First-principles data

TiPd5Sn (space group P4/mmm) by r²SCAN → reflectance at a wavelength of 450 nm 62 %, reflectance at a wavelength of 550 nm 68 %, reflectance at a wavelength of 633 nm 69 %, reflectance at a wavelength of 650 nm 69 %
irarsite (IrAsS) (space group P2₁3) by r²SCAN → second-order elastic constant C11 401 GPa, second-order elastic constant C12 72.8 GPa, second-order elastic constant C44 101 GPa